Simulation summary

[r2SCAN+rVV10] C₇H₁₄ClNO₂ (P2₁/m): N 2p orbital occupancy per atom = 3.9, centre of gravity of the occupied N 2p states with respect to the top of the valence band = -7.23 eV, Cl 3p orbital occupancy per atom = 5.7, centre of gravity of the occupied Cl 3p states with respect to the top of the valence band = -0.50 eV
[r2SCAN] Sr2Pt6BSb (R-3m): Pt 5d orbital occupancy per atom = 9.1, occupied Pt 5d band centre relative to E_F = -3.35 eV, B 2p orbital occupancy per atom = 2.8, occupied B 2p band centre relative to E_F = -5.22 eV, Sb 5s orbital occupancy per atom = 1.5, occupied Sb 5s band centre relative to E_F = -10.94 eV
[r2SCAN] LaNiCuSi₂ (I-4m2): Cu 3d orbital occupancy per atom = 9.7, occupied Cu 3d band centre relative to E_F = -3.67 eV, Si 3p orbital occupancy per atom = 3.1, occupied Si 3p band centre relative to E_F = -3.19 eV
[r2SCAN+rVV10] RbSmGeSe₄ (P2₁2₁2₁): Rb 4p orbital occupancy per atom = 6.0, centre of gravity of the occupied Rb 4p states with respect to the top of the valence band = -10.55 eV, Sm 5d orbital occupancy per atom = 1.8, Ge 4s orbital occupancy per atom = 1.2, centre of gravity of the occupied Ge 4s states with respect to the top of the valence band = -9.42 eV, Ge 4p orbital occupancy per atom = 2.3